crystal; space group; functional; lowest q = 0 optical phonon frequency ν_opt (minus sign if imaginary) [1/cm]
Rb2PdF2I2; Pmm2; r2SCAN meta-GGA; 26.67